Calculated properties

r2SCAN+rVV10 run on CaF2(110)/ZnAl2Se4(100) stack finished: work of separation = 0.146 J/m², shortest distance across = 3.08 Å, interface dipole = -0.114 eV
r2SCAN+rVV10 run on La2BiO2(103)/InSb(110) stack (remark: this method failed a lab check: work of separation) finished: work of separation = 0.56 J/m²
r2SCAN+rVV10 run on BiOCl(001)/GaAs(110) stack finished: work of separation = 0.272 J/m², shortest distance across = 3.08 Å, interface dipole = 0.0728 eV
r2SCAN+rVV10 run on AgMg(110) coating on MoB2(10−14) finished: work of separation = 2.64 J/m², work of adhesion (at most twice the metal's surface energy) = 2.18 J/m², contact angle = 0 degrees, spacing = 1.93 Å
r2SCAN+rVV10 run on CaCl2(110)/FeBO3(0001) stack finished: work of separation = 0.64 J/m², shortest distance across = 2.29 Å, interface dipole = 0.83 eV
r2SCAN+rVV10 run on DyNiSb(110)/hexagonal MoTe2(0001) stack finished: work of separation = 0.778 J/m², shortest distance across = 2.51 Å, interface dipole = -0.528 eV
r2SCAN+rVV10 run on TaRu(110)/WSe2(0001) stack (remark: this method failed a lab check: work of separation) finished: work of separation = 1.11 J/m²
r2SCAN+rVV10 run on tetragonal GeO2(100)/CaSe(100) stack finished: work of separation = 0.37 J/m², shortest distance across = 2.70 Å, interface dipole = 1.05 eV